{"compound": "CaC2-type LuC2", "experiment": "formation enthalpy = -117 kJ/mol (298 K)", "method": "BEEF-vdW", "formation enthalpy [eV atom⁻¹]": -0.2}
{"compound": "tetragonal intermetallic V5Mo4Cr", "space_group": "P4/mmm", "method": "r2SCAN", "reflection dip wavelength λ_dip [nm]": 420, "reflectance at the local minimum of the reflection spectrum [%]": 56}
{"compound": "tetragonal In2Se2S(101) surface", "space_group": "I4_1md", "system": "top layer half a layer of In, then 3 Se, from the bulk band edges", "method": "r2SCAN+rVV10", "VBM depth below vacuum [eV]": 5.5}
{"compound": "cubic intermetallic Pt7In", "space_group": "Fm-3m", "method": "r2SCAN", "DOS at the Fermi level (SOC included) [per eV per atom]": 1.08}